DFT results

compound  space group  method  wavenumber of the lowest-lying optical phonon at the Brillouin zone centre (negative if imaginary) [cm⁻¹]
Ag2ZnSnS4  I-4, #82  PBEsol+D3(BJ)  13.51
Sc5YN6  P2/m  MACE-MPA-0 (machine-learned potential)  154.9